DFT results

double perovskite strontium zinc tungstate (space group P2₁/c, No. 14) / r²SCAN / formation energy -2.7 eV per atom
Ag3BiO4 (space group P63/mmc) / r²SCAN / magnetic moment 0.0 μB per atom
SrTbCuTe₃ (space group Cmcm, No. 63) / r2SCAN+rVV10 (remark: 4f levels left out) / energy above hull 0.0 meV/atom / density 6.52 g/cm³ / formation energy with spin-orbit coupling -1.406 eV/atom
Hf₅ZrZn₄ (space group P4/mmm, No. 123) / r²SCAN / absorption of a small sphere in water (400 to 700 nm) 13 μm²/μm³ / absorption of a small sphere in water (700 to 1350 nm) 4.6 μm²/μm³